r²SCAN+U shifted to the HSE06 gap predicts that CoP4O12 (P-1) has a refractive index at 589 nm (at 47° from c) of 1.71, a refractive index at 589 nm (at 45° from b) of 1.80 and a refractive index at 589 nm (at 45° from c) of 3.01.
r²SCAN+U shifted to the HSE06 gap predicts that MnO2 (P42/m) has a refractive index at 589 nm (across c) of 2.29 and a refractive index at 589 nm (along c) of 2.49. Experimentally, MnO2 (phase not stated) has a refractive index of 2.4. Experimentally, MnO2 (pyrolusite, P42/mnm) has a refractive index of 2.4 (at 589 nm).
r²SCAN+rVV10 shifted to the HSE06 gap predicts that RbDy2Ag3Te5 (Cmcm) has a refractive index at 589 nm (along a) of 3.58, a refractive index at 589 nm (along b) of 3.40 and a refractive index at 589 nm (along c) of 3.69.
r²SCAN+rVV10 shifted to the HSE06 gap gives C2H8CaN8O6 (C2/c, No. 15) a refractive index at 589 nm (at 5° from a) of 1.62, a refractive index at 589 nm (along b) of 1.78 and a refractive index at 589 nm (nearly perpendicular to the ab plane) of 1.89.